Calculated properties

Crystal; Space group; Theory; E_f [eV per atom]
La2Ti3O9; P-1; r2SCAN; -3.53
Cu₆Zr₅Sc; Immm; r2SCAN; -0.14